First-principles data

Compound	Space group	System	Theory	Remark	Result	lab value
Sr$_{3}$Pt$_{8}$Au	#160	-	r2SCAN	-	states at Fermi level with spin-orbit coupling 0.66 per eV per atom	-
2H-CuAlO2	P63/mmc	+1.6% biaxial strain in the (10-10) plane	rigid-ion Morse (force field)	-	lowest optical phonon at the zone centre (negative if imaginary) -44.24 cm⁻¹	-
TaRuRhIr	#47	-	r2SCAN	-	colour CIELAB (L*) 81; colour CIELAB (a*) -1; colour CIELAB (b*) -4; colour CIELAB (C*) 4	-
hexagonal WSi$_{2}$	-	-	M06-HF	-	calculated smallest direct gap 5.852 eV	-
NbOI$_{3}$	#5	free holes	HSE06 with spin–orbit coupling	-	highest power factor over relaxation time (300 K) 13 ×10¹⁰ W/(m K² s); highest power factor over relaxation time (600 K) 22 ×10¹⁰ W/(m K² s); highest power factor over relaxation time (900 K) 28 ×10¹⁰ W/(m K² s)	-
C$_{12}$H$_{12}$N$_{2}$O$_{2}$S$_{2}$	#14	-	r2SCAN+rVV10	-	energy of formation -0.03 eV per atom	-
YZrB$_{4}$	#71	-	PBEsol	-	bulk modulus 210 GPa	-
PbTe(111) grown on TlInSe$_{2}$(100)	-	-	r2SCAN+rVV10	-	work of separation 0.208 J/m²; shortest distance across 3.26 Å; interface dipole -0.0565 eV	-
Zr$_{5}$AlSb$_{3}$	#193	-	r2SCAN	without LO-TO splitting	top optical phonon 351 cm⁻¹	-
BeZnSi2P4	I-4	-	r2SCAN+rVV10	-	energy of formation -0.41 eV per atom	-
WIr2Zn	P4/mmm	-	r2SCAN	-	shear modulus 144 GPa; Young's modulus 367 GPa; Poisson ratio 0.27; density 18.4 g/cm³; hydrostatic bulk modulus 269 GPa; universal anisotropy index 0.43	-
Y2Fe2B2C	C2/m	-	r2SCAN	metallic, and in good metals electrons carry most of the heat	bulk over shear modulus 1.64; longitudinal sound speed 6.48 km/s; transverse sound speed 3.76 km/s; mean sound speed 4.17 km/s; Debye temperature 523 K; minimum lattice thermal conductivity 1.4 W/(m K)	-
NbSbO5	C2/m	-	HSE06	-	net moment 0.00 μB per atom	-
SrPt$_{2}$InGe	#11	-	r2SCAN	-	mean Bader basin volume (Sr) 18.2 Å³; mean Bader basin volume (Pt) 26.0 Å³; mean Bader basin volume (In) 20.5 Å³; mean Bader basin volume (Ge) 16.1 Å³	-
Ga3Te2Se	Cmcm	-	r2SCAN+rVV10	-	bulk modulus 27 GPa	-
Ba$_{4}$PtPd	#12	-	r2SCAN+rVV10	-	energy of formation -0.54 eV per atom	-
BiTeSe	#12	-	r2SCAN with spin–orbit coupling	The undoped crystal's own electrons and holes change the coefficient by 10 μV/K or more up to 10¹⁹ per cm³ at 600 K and up to 10²⁰ at 900 K, and the second set's often at heavier doping and lower temperature too. Those values hang on the gap, and on giving electrons and holes the same relaxation time. r2SCAN usually makes a gap too narrow. HSE06 gives these bands a gap of 0.33 eV	undoped conductivity over relaxation time (300 K) 0.019 ×10¹⁸ per Ω m s; undoped conductivity over relaxation time (600 K) 0.80 ×10¹⁸ per Ω m s; undoped conductivity over relaxation time (900 K) 3.7 ×10¹⁸ per Ω m s	-
Ba$_{2}$SrLaO$_{4}$	#10	-	r2SCAN	metallic, and in good metals electrons carry most of the heat	bulk over shear modulus 1.89; longitudinal sound speed 5.03 km/s; transverse sound speed 2.80 km/s; mean sound speed 3.12 km/s; Debye temperature 348 K; minimum lattice thermal conductivity 0.83 W/(m K)	-
NbFeAl	Imma	-	r2SCAN	metallic, and in good metals electrons carry most of the heat	bulk over shear modulus 1.50; longitudinal sound speed 6.77 km/s; transverse sound speed 4.02 km/s; mean sound speed 4.45 km/s; Debye temperature 543 K; minimum lattice thermal conductivity 1.4 W/(m K)	-
C$_{2}$H$_{6}$IP	#61	-	rVV10	without LO-TO splitting	top optical phonon 3042 cm⁻¹	-
Y$_{3}$Ge$_{5}$(001) grown on Sb$_{2}$Se$_{3}$(100)	-	-	r2SCAN+rVV10	this method failed a lab check: work of separation	work of separation 0.467 J/m²	-
CH$_{3}$LaO$_{7}$S	#78	-	r2SCAN+rVV10 shifted to the HSE06 gap	-	refractive index at long wavelengths 1.66; electronic permittivity 2.74; refractive index at 589 nm 1.67; birefringence at long wavelengths 0.023; birefringence at 589 nm 0.025; Abbe number 66	-
K3MoN3	Cmcm	-	r2SCAN	-	gap slope with pressure 20.0 meV/GPa; calculated gap slope with log volume -1.05 eV; calculated least direct gap slope with log volume -1.16 eV; hydrostatic bulk modulus 52.5 GPa	-
C$_{16}$H$_{13}$N$_{3}$O$_{4}$	#2	-	r2SCAN+rVV10	-	electrons per atom (filled shells, N 2p) 3.1; band centre from the valence band top (filled shells, N 2p) -5.54 eV	-
P21/m TiS3(001) on R-3c AlF3(11-20)	-	-	r2SCAN+rVV10	-	work of separation 0.18 J/m²; shortest distance across 3.15 Å; interface dipole -0.15 eV	-
Sr$_{4}$GeN$_{4}$	#14	evaluated at temperature T = 600 K	r2SCAN	-	lattice thermal conductivity within one 100 nm grain (a) 1.3 W/(m K); lattice thermal conductivity within one 100 nm grain (b) 0.98 W/(m K); lattice thermal conductivity within one 100 nm grain (c) 0.98 W/(m K)	-
PtAg$_{3}$	#221	P = 12 GPa	HSE06	doubtful: the k-mesh, or the interpolation on it, may be too coarse	density of states within about 0.2 eV of the Fermi level 0.266 states/eV per atom; mean Fermi velocity 10.88 10⁵ m/s	-
magnesite (MgCO3)	R-3c	-	BLYP	of the electrons alone, at long wavelengths	refractive index 1.65; birefringence 0.192	refractive index 1.65 (magnesite, at 589 nm, mean of the principal indices), size of the birefringence 0.2 (magnesite, at 589 nm)
SiC	#136	-	r2SCAN shifted to the HSE06 gap	-	onset of direct absorption at 1 per μm 4.79 eV; calculated onset above band gap 1.83 eV; onset of direct absorption at 10 per μm 5.76 eV; direct absorption at 589 nm 0.00 per μm; efficiency of an ideal solar cell 0.5 μm thick by direct absorption 0.0 %	-
Ti$_{3}$Se$_{2}$	#139	isolated sheet, 2-layer-thick film	rVV10	-	cleavage energy 0.51 J/m²	-
CdGeO$_{3}$	#15	(001) slab, 7.9 Å thin film	N12-SX	-	calculated band gap 2.69 eV	-
non-crystalline aluminum silicon oxynitride (Si/(Al+Si) = 0.4, N/(N+O) = 0.31)	-	-	r2SCAN+rVV10	a learned potential made the glass	mean Born charge (Al) 2.79 e; mean Born charge (N) -2.21 e; mean Born charge (O) -1.90 e; mean Born charge (Si) 3.16 e	-